Simulation summary

According to DFT-r2SCAN, Au1 S3 Y4 (Cmmm) has a bare intraband plasma frequency ħω_p of 3.27 eV, a minimum Drude plasma frequency over polarization directions of 2.91 eV, a position of the lowest plasmon resonance of 12.89 eV, a −ε1/ε2 at 633 nm of 0.12, a solar absorptance at zero transmittance of 49 % and a luminous transmittance of a 10 nm thick film of 44 %.
At the DFT-HSE06 level, the point defect V_B in B4 O7 Sn1 (Pmn2_1) (4b (0.25, 0.82, 0.91)) shows a (2-/3-) thermodynamic transition level above the valence band edge of 1.26 eV and a (2-/3-) thermodynamic transition level below the conduction band edge of 3.53 eV.
At the DFT-r2SCAN level, Bi1 F6 Rb2 (P2_1/c) shows a mean net atomic charge of Rb from Bader analysis of 0.93 e, a mean net atomic charge of Bi from Bader analysis of 2.52 e and a mean net atomic charge of F from Bader analysis of -0.73 e.
At the DFT-r2SCAN level, Ni1 P3 Si2 (Imm2) shows a real part of the dielectric constant at a wavelength of 633 nm of 17 and an imaginary part of the relative permittivity at 633 nm of 4.6.